* rhombohedral GeTe: vdW-DF-cx unit-cell parameter a 4.179 Å, c lattice constant 10.567 Å; vs experiment: a = 4.17, c = 10.71 Å (rhombohedral)